DFT results

1. BaAg(SeO3)2 (C2/c): r²SCAN shifted to the HSE06 gap calculated offset of the absorption onset above the band gap 0.05 eV, direct absorption edge (α = 10 μm⁻¹) 2.28 eV, 589 nm absorption coefficient due to k-conserving transitions 0.00 per μm, ideal solar cell efficiency η (thickness L = 0.5 μm, direct absorption) 7.8 %
2. Li<sub>3</sub>Ca<sub>2</sub>MoO<sub>6</sub> (C2/m): r²SCAN+U shifted to the HSE06 gap calculated offset of the absorption onset above the band gap 0.22 eV, direct absorption edge (α = 10 μm⁻¹) 4.01 eV, 589 nm absorption coefficient due to k-conserving transitions 1.3 per μm, ideal solar cell efficiency η (thickness L = 0.5 μm, direct absorption) 5.7 %
3. freieslebenite (AgPbSbS<sub>3</sub>): r²SCAN shifted to the HSE06 gap calculated offset of the absorption onset above the band gap 0.16 eV, direct absorption edge (α = 10 μm⁻¹) 2.06 eV, 589 nm absorption coefficient due to k-conserving transitions 11 per μm, ideal solar cell efficiency η (thickness L = 0.5 μm, direct absorption) 26.7 %
4. GaGeSe (R-3m): r²SCAN+rVV10 shifted to the HSE06 gap calculated offset of the absorption onset above the band gap 0.12 eV, direct absorption edge (α = 10 μm⁻¹) 2.71 eV, 589 nm absorption coefficient due to k-conserving transitions 2.7 per μm, ideal solar cell efficiency η (thickness L = 0.5 μm, direct absorption) 26.5 %
5. PdTiSe2 (palladium titanium selenide) (#12): r²SCAN+rVV10 shifted to the HSE06 gap calculated offset of the absorption onset above the band gap 0.07 eV, direct absorption edge (α = 10 μm⁻¹) 1.23 eV, 589 nm absorption coefficient due to k-conserving transitions 50 per μm, ideal solar cell efficiency η (thickness L = 0.5 μm, direct absorption) 30.7 %
6. La<sub>4</sub>O<sub>4</sub>Se<sub>2</sub>S (Amm2): r²SCAN shifted to the HSE06 gap calculated offset of the absorption onset above the band gap 0.12 eV, direct absorption edge (α = 10 μm⁻¹) 2.73 eV, 589 nm absorption coefficient due to k-conserving transitions 0.00 per μm, ideal solar cell efficiency η (thickness L = 0.5 μm, direct absorption) 9.5 %
7. TlIn2TiI6 (P1): r²SCAN+U+rVV10 shifted to the HSE06 gap calculated offset of the absorption onset above the band gap 0.07 eV, direct absorption edge (α = 10 μm⁻¹) 2.78 eV, 589 nm absorption coefficient due to k-conserving transitions 8.3 per μm, ideal solar cell efficiency η (thickness L = 0.5 μm, direct absorption) 23.8 %
8. Ge4Se3S (Pmn21): r²SCAN shifted to the HSE06 gap calculated offset of the absorption onset above the band gap 0.05 eV, direct absorption edge (α = 10 μm⁻¹) 1.45 eV, 589 nm absorption coefficient due to k-conserving transitions 54 per μm, ideal solar cell efficiency η (thickness L = 0.5 μm, direct absorption) 31.6 %
9. ordered Cd<sub>0.8</sub>Zn<sub>0.2</sub>Te (R3m): r²SCAN+rVV10 shifted to the HSE06 gap calculated offset of the absorption onset above the band gap 0.08 eV, direct absorption edge (α = 10 μm⁻¹) 2.84 eV, 589 nm absorption coefficient due to k-conserving transitions 3.9 per μm, ideal solar cell efficiency η (thickness L = 0.5 μm, direct absorption) 28.0 %
10. C<sub>4</sub>H<sub>2</sub>N<sub>3</sub>S<sub>2</sub> (P-1): r²SCAN+rVV10 shifted to the HSE06 gap calculated offset of the absorption onset above the band gap 0.15 eV, direct absorption edge (α = 10 μm⁻¹) 1.12 eV, ideal solar cell efficiency η (thickness L = 0.5 μm, direct absorption) 25.0 %
11. Bi<sub>2</sub>Cu<sub>2</sub>ZrO<sub>4</sub>S<sub>2</sub> (I4/mmm): r²SCAN shifted to the HSE06 gap+SOC calculated offset of the absorption onset above the band gap 0.39 eV, direct absorption edge (α = 10 μm⁻¹) 2.06 eV, 589 nm absorption coefficient due to k-conserving transitions 15 per μm, ideal solar cell efficiency η (thickness L = 0.5 μm, direct absorption) 21.3 %